First-principles data

Q: What does r2SCAN+U give for Ca2 Ni2 O5 in Pbam, orthorhombic?
A: The shear modulus is 55.2 GPa, the Young's modulus is 144 GPa, the Poisson ratio is 0.30, the density is 4.60 g/cm³, the hydrostatic bulk modulus is 122 GPa and the universal anisotropy index is 0.95.

Task: estimate the r2SCAN meta-GGA result for Al/Ge site exchange in Al4 Ge1 S4 in Pa-3, cubic (charge: 0).
Answer: energy to exchange two nearby atoms 2.79 eV

Q: What does r2SCAN with HSE06 band edges give for substitutional N on the O site (N_O) in Na2 O2 Pd1 in Immm, orthorhombic?
A: The zero phonon line (hole capture at charge -1) is 2.08 eV, the relaxation energy (hole capture at charge -1) is 0.38 eV, the mean phonon energy (hole capture at charge -1) is 56 meV, the lower bound on the Huang Rhys factor (hole capture at charge -1) is 6.7, the classical barrier to nonradiative capture (hole capture at charge -1) is 1.91 eV and the emission peak if radiative (hole capture at charge -1) is 1.70 eV.

Task: estimate the TM result for B2 Cu1 Ti2 in Cmmm, orthorhombic.
Answer: theoretical band gap 0.00 eV

Q: What does r2SCAN with HSE06's shift give for glassy In₂O₃-Ga₂O₃-SnO₂ (molar ratio 53:20.9:26.1) (remark: a learned potential made the glass)?
A: The refractive index at 633 nm is 2.058.

Q: What does r2SCAN+rVV10 give for Ca3SbP in Cmcm?
A: The energy above hull is 29 meV/atom, the cohesive energy is 3.86 eV/atom, the density is 3.05 g/cm³ and the formation energy with spin-orbit coupling is -1.258 eV/atom.

Task: estimate the Stillinger-Weber (force field) result for Cd1 S1 Te2 Zn2 in P3m1, trigonal.
Answer: shear modulus (Hill average) 26.89 GPa, Young's modulus (Hill average) 70.09 GPa, elastic constant C11 97.22 GPa, elastic constant C12 40.97 GPa, elastic constant C13 38.98 GPa and elastic constant C33 102.1 GPa

Task: estimate the r2SCAN meta-GGA result for Mg1 Ti3 Zn4 in Pmmm, orthorhombic.
Answer: field gradient Vzz (Mg) 1.21 ×10²¹ V/m², field gradient's asymmetry (Mg) 0.36, quadrupole coupling size (Mg) 5.81 MHz and highest NQR line (Mg) 1.70 MHz

Task: estimate the r2SCAN meta-GGA result for Na3 O4 P1 in Pmn2₁, orthorhombic.
Answer: hole mass (along a) 11 m_e and hole mass (along c) 21 m_e

Task: estimate the r2SCAN+rVV10 result for HoIBr2 in C2/m (remark: 4f levels left out).
Answer: energy above hull 2 meV/atom, density 5.10 g/cm³ and formation energy with spin-orbit coupling -1.940 eV/atom

Task: estimate the r2SCAN meta-GGA result for Cs2 F6 Pd1 in Fm-3m, cubic.
Answer: mean on site force constant (Cs) 31 N/m, mean on site force constant (Pd) 804 N/m and mean on site force constant (F) 133 N/m

Q: What does r2SCAN+rVV10 with HSE06 band edges give for I-42d CuInSe2(110) on Fd-3m Ge(110)?
A: The valence offset (film less substrate) is -0.81 eV.
In the lab, the interface of Ge with CuInSe2 shows a valence band offset of 0.48 eV (Ge's edge is the higher, amorphous Ge on fractured CuInSe2, staggered gaps, photoemission).

Task: estimate the r2SCAN meta-GGA result for Ba2 Sr1 Zn3 in P4/mmm, tetragonal.
Answer: mean Bader basin volume (Ba) 31.0 Å³, mean Bader basin volume (Sr) 22.4 Å³ and mean Bader basin volume (Zn) 36.3 Å³

Task: estimate the r2SCAN meta-GGA result for ordered Cd₀.₅Zn₀.₅O in Pc, monoclinic.
Answer: field gradient Vzz (Cd) 7.25 ×10²¹ V/m², field gradient's asymmetry (Cd) 0.97, field gradient Vzz (Zn) 5.33 ×10²¹ V/m², field gradient's asymmetry (Zn) 0.30, quadrupole coupling size (Zn) 15.7 MHz and highest NQR line (Zn) 4.63 MHz

Q: What does r2SCAN meta-GGA give for Ag1 Co2 Sc8 in Imm2, orthorhombic?
A: The states at the Fermi level per eV per atom of its element (Sc 3d) is 0.55, the states at the Fermi level per eV per atom of its element (Co 3d) is 0.22 and the states at the Fermi level per eV per atom of its element (Ag 4d) is 0.037.

Task: estimate the HSE06 hybrid DFT result for the (20-1) surface of Cu2HfTe3 in C2/m (ending in Te over Te and Hf, from the bulk band edges).
Answer: surface ionization energy 4.77 eV

Q: What does rSCAN give for the (1 0 0) face of Al1 Ba1 Ga1 in P4/nmm, tetragonal (4.4 Å film) (remark: doubtful: it includes the strain energy of another functional's geometry)?
A: The surface energy is 0.69 J/m².

Q: What does r2SCAN+rVV10 give for F4 Ti1 in Pnma, orthorhombic?
A: The energy of formation is -3.65 eV per atom.
In experiments on it, the formation enthalpy is -1650 kJ/mol (298 K).

Q: What does r2SCAN+rVV10 give for fcc Ag(110)/double perovskite Ca₃WO₆(10-1), lattice match 2?
A: The shortest distance across is 2.20 Å and the interface dipole is 0.458 eV.

Q: What does HSE06 hybrid DFT give for BeAl2SiN4 in Pmn21?
A: The theoretical band gap is 6.39 eV.

Q: What does r2SCAN+rVV10 give for Ge2 S1 Se3 Sn2 in Pm, monoclinic (+2% biaxial strain in the (001) plane)?
A: The theoretical band gap is 1.14 eV.

Q: What does r2SCAN with HSE06 band edges give for a Si vacancy (V_Si) in Ca3 P14 Si8 in P2₁/c, monoclinic (site 4e at 0.08 0.19 0.46) (remark: further charges may be stable)?
A: The zero phonon line (electron capture at charge +1) is 1.37 eV, the relaxation energy (electron capture at charge +1) is 0.25 eV, the mean phonon energy (electron capture at charge +1) is 35 meV, the lower bound on the Huang Rhys factor (electron capture at charge +1) is 7.0, the classical barrier to nonradiative capture (electron capture at charge +1) is 1.29 eV and the emission peak if radiative (electron capture at charge +1) is 1.13 eV.

Q: What does PBEsol+DMFT give for ZrNiP in P63/mmc?
A: The largest lasting moment of a d shell in the paramagnet is 0.052 μB, the largest instantaneous moment of a d shell is 0.986 μB and the mass enhancement of the quasiparticles is 1.096.

Task: estimate the r2SCAN meta-GGA result for Nb4 O6 Sr1 in P4/mmm, tetragonal.
Answer: states at the Fermi level per eV per atom of its element (Sr 4d) 0.028, states at the Fermi level per eV per atom of its element (Nb 4d) 0.49 and states at the Fermi level per eV per atom of its element (O 2p) 0.037

Task: estimate the r2SCAN+rVV10 result for rhombohedral MgB₉N(0001)/hexagonal WSe₂(0001).
Answer: work of separation 0.462 J/m², shortest distance across 2.44 Å and interface dipole 0.0927 eV

Task: estimate the strained cells' levels (r2SCAN, without spin-orbit coupling) result for ordered Ga₀.₇₅Al₀.₂₅N in Pm, monoclinic.
Answer: holes' deformation potential 2.4 eV

Task: estimate the r2SCAN meta-GGA result for the (11-20) face of Co1 Cu1 in R-3m, rhombohedral (3.7 Å film).
Answer: work function 4.36 eV

Q: What does r2SCAN+rVV10 give for the (0 0 1) face of Bi2 Pr4 Sn1 in I-42d, tetragonal?
A: The surface energy is 0.99 J/m².

Task: estimate the r2SCAN meta-GGA result for the (1 0 0) face of Au2 Ta1 in Immm, orthorhombic.
Answer: work function 4.75 eV

Q: What does r2SCAN meta-GGA give for Al2 Au6 Mn1 in P-62m, hexagonal?
A: The net moment is 0.00 μB per atom.

Task: estimate the r2SCAN meta-GGA result for ScAgBi2 in P4/mmm.
Answer: interband ε2 (0.5 eV) 55, interband ε2 (0.75 eV) 28, interband ε2 (1 eV) 23, interband ε2 (1.25 eV) 21, interband ε2 (1.5 eV) 20 and interband ε2 (2 eV) 19

Task: estimate the HSE06 hybrid DFT result for ordered HgSe₀.₈Te₀.₂ in R-3m, rhombohedral (remark: doubtful).
Answer: density of states within about 0.2 eV of the Fermi level 0.309 states/eV per atom